When Cs3Pb2CuF9 (space group C2/m) is calculated with r²SCAN, the shortest Cu–F distance is 1.89 angstrom, the shortest Pb–F distance is 2.37 angstrom and the shortest Cs–F distance is 3.19 angstrom. We ran r2SCAN+rVV10 on K2CeBr4Cl2 (space group #12) and found that its shortest Ce–Cl distance is 2.61 angstrom, its shortest Ce–Br distance is 2.78 angstrom and its shortest K–Cl distance is 3.11 angstrom. We ran r2SCAN+rVV10 on Rb4CeTb3S8 (space group #166) and found that its shortest Tb–S distance is 2.78 angstrom, its shortest Ce–S distance is 2.85 angstrom and its shortest Rb–S distance is 3.27 angstrom. When double perovskite Sr2NiReO6 is calculated with r2SCAN+U, the shortest Re–O distance is 1.90 angstrom, the shortest Ni–O distance is 2.04 angstrom and the shortest Sr–O distance is 2.61 angstrom. We ran r2SCAN+rVV10 on BaSnAs (space group P4/nmm) and found that its shortest Sn–As distance is 2.54 angstrom and its shortest Ba–As distance is 3.28 angstrom. We ran r²SCAN on NiGa4Al (space group #140) and found that its shortest Ni–Al distance is 2.42 angstrom and its shortest Ni–Ga distance is 2.58 angstrom. When Tl2Cu2Hf3Se8 (space group #12) is calculated with r2SCAN+rVV10, the shortest Cu–Se distance is 2.41 angstrom, the shortest Hf–Se distance is 2.66 angstrom and the shortest Tl–Se distance is 3.27 angstrom. We ran r²SCAN on Co2Sn3S3 (space group #148) and found that its shortest Co–S distance is 2.25 angstrom and its shortest Co–Sn distance is 2.47 angstrom. When La4CuAu (space group #62) is calculated with r²SCAN, the shortest La–Cu distance is 2.93 angstrom and the shortest La–Au distance is 3.12 angstrom. When Cs2Pm2US6 (space group #12) is calculated with r2SCAN+rVV10, the shortest U–S distance is 2.73 angstrom, the shortest Pm–S distance is 2.82 angstrom and the shortest Cs–S distance is 3.50 angstrom. When PbAt4O12 (space group #2) is calculated with r²SCAN, the shortest At–O distance is 1.91 angstrom and the shortest Pb–O distance is 2.15 angstrom. We ran r²SCAN on La2Ir4CuSb3 (space group #115) and found that its shortest Ir–Sb distance is 2.55 angstrom, its shortest Ir–Cu distance is 2.59 angstrom and its shortest La–Ir distance is 3.30 angstrom.